Calculated properties

[r²SCAN+rVV10] amorphous La50Nb37Ba13 oxide (remark: a learned potential made the glass): specific heat capacity in the harmonic approximation at 100 K = 0.183 J/(g K), specific heat capacity in the harmonic approximation at 150 K = 0.256 J/(g K), specific heat capacity in the harmonic approximation at 200 K = 0.309 J/(g K), specific heat capacity in the harmonic approximation at 250 K = 0.346 J/(g K), specific heat capacity in the harmonic approximation at room temperature = 0.372 J/(g K), specific heat capacity in the harmonic approximation at 400 K = 0.406 J/(g K)
[r²SCAN+rVV10] amorphous Sb33Ge31Te36 (remark: a learned potential made the glass): specific heat capacity in the harmonic approximation at 100 K = 0.181 J/(g K), specific heat capacity in the harmonic approximation at 150 K = 0.204 J/(g K), specific heat capacity in the harmonic approximation at 200 K = 0.214 J/(g K), specific heat capacity in the harmonic approximation at 250 K = 0.220 J/(g K), specific heat capacity in the harmonic approximation at room temperature = 0.222 J/(g K), specific heat capacity in the harmonic approximation at 400 K = 0.225 J/(g K)